Calculated properties

Within r2SCAN, BaSrTi₂N₄ (barium strontium titanium nitride) [P4mm, #99] (at a temperature of 300 K) is found to have a lattice thermal conductivity κ_L in the a direction of 8.5 W/(m K), a LTC along the b-axis of 8.5 W/(m K) and a κ_ph ∥ c of 4.9 W/(m K). Mo₂TcSe₃ (molybdenum technetium selenide) [P2₁/m, #11] was studied in r2SCAN, where its shear modulus μ equals 13 GPa and its tensile modulus equals 34 GPa. Within r2SCAN, elpasolite Rb₂KYF₆ [Fm-3m, #225] is found to have an E_hull of 37 meV atom⁻¹, an atomisation energy per atom of 4.72 eV/atom and a density of 3.39 g/cm^3. Within r2SCAN, intermetallic Ta₅Rh [C2/m, #12] is found to have a number of 5d electrons per tantalum atom in filled states of 4.0, an occupied Ta 5d band centre relative to E_F of -2.17 eV, a number of 4d electrons per rhodium atom in filled states of 8.2 and an occupied Rh 4d band centre relative to E_F of -3.38 eV.